crystal, symmetry, theory, remark, net moment per formula unit [μB]
LiLu₂OsO₆, No. 14, DFT (PBEsol), other calculations of this phase find no net moment, 2.98
Mn3AlC, Pm-3m, r2SCAN meta-GGA, other calculations of this phase find no net moment, 9.24
Zr3TiC2N2, R-3m, r2SCAN meta-GGA, -, 0.00
Na2PtTe2, Cmc21, r2SCAN meta-GGA, -, 0.00